GaSb (100) grown on CdZnTe2 (001) [zincblende (100)], lattice match 4 by r2SCAN+rVV10 -> shortest interfacial contact distance 2.59 angstrom
NiTaO4 [P2/c] by r2SCAN+U -> effective DOS N_v (T = 300 K) 1.1e+20 cm^-3, energy separation to the next valence band of the same spin 0.21 eV, absolute energy difference between the majority- and minority-spin VBMs 0.24 eV
Ir2La5 (001) [C2/c], outermost layer LaIr, subsurface La by r2SCAN meta-GGA -> surface energy per unit area 0.94 J/m²
CuHgO2 [C2/m] by DFT (PBEsol) -> a-axis length 6.861 angstrom, cell parameter along the b axis 2.947 angstrom, unit-cell parameter c 6.267 angstrom, mass density 8.973 g cm⁻³, mean nearest-neighbour distance 1.945 angstrom, lattice angle β of the conventional cell 120.1 deg
GaSeCl [P21/m] by DFT-LDA (remark: without LO-TO splitting) -> highest Γ-point phonon frequency 420 1/cm
IrMo [P4/mmm] by r2SCAN meta-GGA -> mass density 16.22 g cm⁻³, energy relative to competing phases 22 meV per atom, E_coh per atom 6.69 eV atom⁻¹, DOS at E_F 0.45 per eV per atom
CdO (100) grown on TeO3 (10-11) by r2SCAN+rVV10 -> interface separation energy 1.35 J/m², shortest interfacial contact distance 1.93 angstrom, potential step due to the interface dipole -3.24 eV
Sn2Ni [I4/mcm] by MACE-MPA-0 (machine-learned potential) -> enthalpy of formation -0.14 eV atom⁻¹
2D heterostructure PtTeSe/WTeS by r2SCAN+rVV10 -> interlayer binding energy 16.29 meV/Å², interface spacing 3.347 angstrom, interface dipole barrier 0.017 eV
Cd2Sn2As3P [C2] by r2SCAN with spin–orbit coupling (remark: The undoped crystal's own electrons and holes change the coefficient by 10 μV/K or more up to 10¹⁸ per cm³ at 300 K, up to 10¹⁹ at 600 K and up to 10¹⁹ at 900 K, and the second set's often at heavier doping and lower temperature too. Those values, of which some even have their sign reversed, hang on the gap, and on giving electrons and holes the same relaxation time. r2SCAN usually makes a gap too narrow. HSE06 gives these bands a gap of 0.50 eV) -> Seebeck coefficient α at 300 K without doping -219 μV K⁻¹, Seebeck coefficient α at 600 K without doping -123 μV K⁻¹, Seebeck coefficient α at 900 K without doping -89 μV K⁻¹
Y2Pt8B [Amm2] by r2SCAN meta-GGA -> reflectivity (450 nm) 57 %, reflectivity (550 nm) 61 %, reflectivity (633 nm) 65 %, reflectivity (650 nm) 65 %
Bi2Sn2Ca [R-3m] by r2SCAN+rVV10 -> occupied Bi 6p band centre relative to E_F -2.80 eV
Hf2MgLuN4 [Imma] by r2SCAN, for the best-conducting or the mean polarisation -> first plasmon energy E_p (best-conducting or mean polarisation) 1.90 eV
SnAlZn2Au4 [R-3m] by r2SCAN meta-GGA -> zinc electric field gradient (V_zz) 4.99 ×10²¹ V/m², quadrupole asymmetry parameter for zinc 0.00, Zn quadrupolar coupling constant C_Q (absolute value) 14.7 MHz, highest-frequency Zn NQR line 4.42 MHz, aluminum electric field gradient (V_zz) 1.11 ×10²¹ V/m², quadrupole asymmetry parameter for aluminum 0.00
BeRbP [P63/mmc] by r2SCAN+rVV10 -> calculated energy band gap 1.06 eV
Ag2In2Se3S [C2], Sn on In's site, in the growth that favours it most by r2SCAN+rVV10 with HSE06 band edges -> defect formation energy of the +1 charge state for E_F at the valence band edge -0.33 eV, defect formation energy of the 0 charge state for E_F at the valence band edge 0.82 eV
Sr2GdTaO6 [P21/c] by HSE06 hybrid DFT -> calculated minimum direct band gap 5.29 eV, calculated energy gap including spin-orbit interaction 5.22 eV
CoMoSi [F-43m] by DFT (PBEsol) -> average DOS within approximately ±0.2 eV of the Fermi level 1.416 states/eV per atom, Fermi velocity averaged over the Fermi surface 1.844 10⁵ m/s, spin polarization near the Fermi level 29.18 %, highest spin moment of any atom 0.313 μB
Ti3HfP [Pnma] by r2SCAN meta-GGA -> per-atom electron population of the occupied Hf(5d) states 3.1, occupied Hf 5d band centre relative to E_F -1.56 eV, per-atom electron population of the occupied Ti(3d) states 3.0, occupied Ti 3d band centre relative to E_F -1.35 eV, per-atom electron population of the occupied P(3p) states 3.9, occupied P 3p band centre relative to E_F -4.36 eV
Zn2Ba3O5 [C2/m] by r2SCAN meta-GGA -> mass density 5.81 g cm⁻³, energy relative to competing phases 42 meV per atom, E_coh per atom 4.66 eV atom⁻¹
Al2Cu5Mg [I41/amd] by r2SCAN meta-GGA -> plasma energy 7.51 eV, RMS Fermi velocity 10.8 ×10⁵ m/s, bulk resistivity × electron mean free path 9.63 ×10⁻¹⁶ Ω m², lowest plasma frequency ω_p 7.42 eV, highest plasma frequency ω_p in any direction 7.55 eV, resistivity × MFP along the best axis 9.48 ×10⁻¹⁶ Ω m²
PtYLa [P4/nmm] by r2SCAN meta-GGA -> PDOS(E_F) of lanthanum 5d orbitals per eV per atom of La 1.51, PDOS(E_F) of lanthanum 4f orbitals per eV per atom of La 0.097, PDOS(E_F) of yttrium 4d orbitals per eV per atom of Y 0.92, PDOS(E_F) of platinum 5d orbitals per eV per atom of Pt 0.17
CuMgBa [P-6m2] by HSE06 hybrid DFT -> lowest Γ-point phonon frequency excluding acoustic modes (imaginary reported as negative) 73.00 1/cm
Ru5VSc2Si2 [P4/mbm] by r2SCAN meta-GGA -> reflectivity (450 nm) 55 %, reflectivity (550 nm) 55 %, reflectivity (633 nm) 56 %, reflectivity (650 nm) 56 %
ZnPbMg2Se4 [I-42m], in the Mg2HgZnSe4 lattice by HSE06 hybrid DFT -> calculated lowest direct bandgap 2.684 eV
NiFeP4 [P2/m] by r2SCAN with spin–orbit coupling -> Fe orbital moment for magnetization along the b axis 0.006 μB
ordered BeGeAs1.5P0.5 [C2], Sb_Ge defect by r2SCAN with HSE06 band edges -> number of singly occupied orbitals in the +1 charge state 0.00, number of singly occupied orbitals in the 0 charge state 1
CaB2C6 [Cmmm] by r2SCAN+rVV10 -> mass density 2.16 g cm⁻³, energy relative to competing phases 32 meV per atom, E_coh per atom 7.00 eV atom⁻¹, DOS at E_F 0.00 per eV per atom
Au9Ti [C2/m], neutral Ti_Au defect (site 2 of 5), 30-atom simulation cell by DFT (PBEsol) -> average DOS within approximately ±0.4 eV of the Fermi level 0.468 states/eV per atom
KOH·H2O [P21/c] by GW (G₀W₀@r2SCAN) -> calculated energy band gap 8.10 eV
Sr2MgIn3 [Cm] by r2SCAN meta-GGA -> Bader partial charge averaged over Sr sites 1.32 e, Bader partial charge averaged over Mg sites 1.18 e, Bader partial charge averaged over In sites -1.27 e
BaSi6ON8 [Imm2], V_Ba defect by HSE06 hybrid DFT -> (-1/-2) charge transition level above the VBM 1.28 eV, (-1/-2) charge transition level below the CBM 4.35 eV